Mo$_{4}$ZnGeC$_{2}$ (No. 187); r2SCAN; electrical resistivity at 300 K: 37.9 uOhm cm
La$_{8}$Rh$_{2}$Ir$_{3}$ (No. 12); r2SCAN; ΔH$_{f}$: -0.69 eV per atom